lithium teflate (#12) was studied in r2SCAN+D4, where its cell volume V (Z = 4) equals 389.4 Å³ and its volume per atom equals 12.17 Å³.
Within r2SCAN+rVV10, SiSeS (#14) is found to have a cell volume V of 300.1 Å³ and a number of atoms in the cell of 12.
Within HISS, WCuSe2 (#186) is found to have a cell volume V of 143.6 Å³ and a number of formula units Z of 2.
SrGe2O4 (P-1) was studied in DFT (r2SCAN), where its cell volume V equals 429.2 Å³ and its number of atoms in the cell equals 28.
GaAlP2 (#160) was studied in SevenNet-l3i5 (machine-learned potential), where its cell volume V (hexagonal axes) equals 249.3 Å³ and its number of formula units Z equals 3.
Within hybrid DFT (HSE06), PtNi2B (#63) is found to have a cell volume V (Z = 4) of 166.5 Å³ and a volume per atom of 10.41 Å³.
half-Heusler VCoGe was studied in PET-OMat-S (machine-learned potential), where its cell volume V equals 167.7 Å³ and its number of formula units Z equals 4.
Tl2Pt(CN)4 (#2) was studied in DFT (r2SCAN), where its cell volume V (11 atoms) equals 246.1 Å³.
Within rev-vdW-DF2, Ge3C2 (#44) is found to have a cell volume V (Z = 4) of 283.5 Å³.
Within EAM (force field), Au2Cu3 (#166) is found to have a cell volume V (hexagonal axes, Z = 3) of 222.6 Å³.
In2GaAlO4 (#164) was studied in DFT-LDA, where its cell volume V equals 95.44 Å³ and its number of formula units Z equals 1.
Pt2CdGa3 (Pn-3m) was studied in DFT (PBEsol), where its cell volume V equals 220.5 Å³ and its number of atoms in the cell equals 12.